Computed values

formula  symmetry  functional  result
Zr4TiN5  C2/m  r²SCAN  volume of the unit cell (20 atoms) 231.8 Å³
CaSnCd2O4  #6  GGA-PBEsol  volume of the conventional unit cell (Z = 1) 133.0 Å³
Co5Pt6  #71  PET-OMat-S (machine-learned potential)  cell volume (22 atoms) 312.4 Å³
K2FeV2O7  #113  PBE+U  unit cell volume 432.0 Å³; number of formula units Z 2
molybdenum boron carbide  #38  r²SCAN  volume of the conventional unit cell (8 atoms) 80.48 Å³; volume per atom 10.06 Å³
Rh4NiPtAl6  #139  HSE03  unit-cell volume 315.4 Å³; number of formula units Z 2
SrCaTc2O6  #31  r²SCAN  cell volume V 240.2 Å³; number of formula units Z 2; volume per atom 12.01 Å³
Co2InBr8  #12  r2SCAN+U+rVV10  volume of the conventional unit cell (22 atoms) 649.0 Å³; volume per atom 29.50 Å³
Ca2Mg4AsN3  #8  PET-MAD-S 1.6 (machine-learned potential)  cell volume 311.4 Å³; number of atoms in the cell 20; volume per atom 15.57 Å³
Ga4In4As6BiSb  #6  GGA-PBEsol  unit cell volume (Z = 1) 436.7 Å³; volume per atom 27.29 Å³
wurtzite SiGe  #186  GGA-PBE  volume of the unit cell 87.56 Å³; number of formula units Z 2
Y4Sc3S8  #12  r²SCAN  unit cell volume 629.1 Å³; number of atoms in the cell 30
Cd2Hg3STe4  Cm  Stillinger-Weber (force field)  cell volume 636.5 Å³; number of atoms in the cell 20
Zr2ON2  #139  r²SCAN  volume of the unit cell 178.0 Å³; number of formula units Z 2; volume per atom 17.80 Å³
ordered In0.75Ga0.25As  #215  r²SCAN  volume of the conventional unit cell (8 atoms) 215.6 Å³
AsS2  #164  HSE06+D3(BJ)  volume of the unit cell 56.38 Å³; number of formula units Z 1
Cu2AgTeS3Cl  #8  GGA-PBE  conventional cell volume 354.6 Å³; number of atoms in the cell 16; volume per atom 22.16 Å³
AlInGa2O6  #146  GGA-PBEsol  conventional cell volume (hexagonal axes, 30 atoms) 306.9 Å³
Ba2AuAg3Sn4  #115  r²SCAN  unit-cell volume 267.1 Å³; number of formula units Z 1
B1-molybdenum mononitride  #225  PET-OMat-S (machine-learned potential)  unit-cell volume (Z = 4) 81.74 Å³; volume per atom 10.22 Å³
Ba2PdF6  Cmce  r2SCAN+rVV10  unit cell volume (Z = 4) 645.8 Å³; volume per atom 17.94 Å³
CsRbSnBr6  #216  GGA-PBEsol  unit cell volume (36 atoms) 1231 Å³
FeCo2  #139  PET-OMat-S (machine-learned potential)  unit cell volume (Z = 2) 67.16 Å³
Lu6In2S11O  P1  GGA-PBEsol  cell volume 446.1 Å³; number of atoms in the cell 20; volume per atom 22.30 Å³